Simulation summary

Formula; Space group; System; Method; Remark; Result; experimental value
tetragonal Co₂Pt₃Ni₂; No. 107; uniaxial [110] strain of +2.4%; PBEsol; -; "DOS within ~0.2 eV of EF 1.174 states/eV per atom; spin polarization near EF -59.49 %; maximum local spin moment 1.945 Bohr magnetons; energy relative to the unstrained structure 4.922 meV atom⁻¹; axial stress under uniaxial loading (tensile positive) 5.290 GPa"; -
monoclinic Mg₂CrBr₆; No. 12; -; r²SCAN+U+rVV10; -; mean Cr spin magnetic moment including the spin polarization it induces 4 Bohr magnetons; -
monoclinic K₂MnU₂Te₆; No. 12; -; r²SCAN+rVV10; -; "plasma frequency 0.26 eV; square root of the mean-square Fermi velocity 0.91 ×10⁵ m/s; bulk resistivity × electron mean free path 735 ×10⁻¹⁶ Ω m²; smallest intraband plasma frequency 0.02 eV; largest principal value of ωp 0.33 eV; ρ × λ (best axis) 461 ×10⁻¹⁶ Ω m²"; -
trigonal HfW₂O₈; No. 164; -1.6% equibiaxial strain in (0001); HSE06+BSE; -; "binding energy of the lowest Q = 0 exciton 1.324 eV; spectral position of the lowest-energy bright exciton 4.079 eV; refractive index at λ = 589 nm from the Bethe–Salpeter equation 1.982"; -
non-crystalline Al₀.₇Hf₀.₃O₀.₉₇N₀.₄₆; -; -; r²SCAN+rVV10; a learned potential made the glass; "ε∞ 4.02; static permittivity εs 14.2"; -
β-HgCrO₄; -; -; r2SCAN; -; "density 5.84 g/cm³; signed distance to the hull of all other phases (positive above) -20 meV atom⁻¹; cohesive energy 3.87 eV per atom"; HgCrO4 (P21/c): density 6.14 g/cm³
orthorhombic Ag₈TeSe₆; No. 31; -; r2SCAN; -; DOS at the Fermi level (SOC included) 0.012 per eV per atom; -
triclinic C₁₄H₁₀FNOS; No. 2; -; r²SCAN+rVV10; -; "distance to the convex hull 245 meV atom⁻¹; cohesive energy 5.22 eV per atom; density 1.57 g/cm³"; -